CaAu2In2, slab cut parallel to the (100) plane, ≈9-Å-thick layer with the outermost In substituted by Si, indices in the ordered crystal's lattice basis | PBEsol | mean distance to the nearest neighbour: 2.647 Å | height between the outermost atoms: 6.405 Å | distance from a replaced site to the nearest atom of the rest of the film: 2.459 Å
Ca2TiPd3Sb4 (P-4m2, No. 115) | PBEsol+DMFT | largest lasting moment of a d shell in the paramagnet: 0.424 μB | largest instantaneous moment of a d shell: 1.678 μB
CuAlSe2(101) covered by WSi2(101) | r2SCAN+rVV10 (remark: this method failed a lab check: work of separation) | work of separation: 1.25 J/m²
Sr2Al6O11 (Pnnm), Cl on O's site, site 4g at 0.06 0.3 0 | r2SCAN with HSE06 band edges (remark: further charges may be stable) | zero phonon line (hole capture at charge -1): 4.88 eV | relaxation energy (hole capture at charge -1): 2.93 eV | emission peak if radiative (hole capture at charge -1): 1.94 eV | emission width at 300 K (hole capture at charge -1): 1.01 eV